HgAs2S4 in C2 by r2SCAN → mass that the first step takes up as O2 10.0 %